First-principles data

## InAlPAs in R3m
optB88-vdW results
unit cell volume (hexagonal axes): 300.4 Å³
number of formula units Z: 3
volume per atom: 25.04 Å³

## Ta2WNbP4 in P3m1
SevenNet-l3i5 (machine-learned potential) results
volume of the unit cell (8 atoms): 125.4 Å³

## TeAt3 in C2/m
r2SCAN+rVV10 results
unit-cell volume (Z = 4): 742.6 Å³
volume per atom: 46.41 Å³

## Cu2GaAlO4 in C2/m
PBEsol+U results
volume of the unit cell: 165.9 Å³
number of formula units Z: 2

## ZnS2 in Pa-3
r2SCAN results
cell volume V: 210.6 Å³
number of atoms in the cell: 12

## Th2S3 in Pnma
PBE results
volume of the unit cell (20 atoms): 466.6 Å³
volume per atom: 23.33 Å³

## TlPdSe in Pnma
r2SCAN results
unit cell volume: 327.6 Å³
number of atoms in the cell: 12

## Sc3Pt4Si4 in Immm
PBEsol results
cell volume: 350.0 Å³
number of atoms in the cell: 22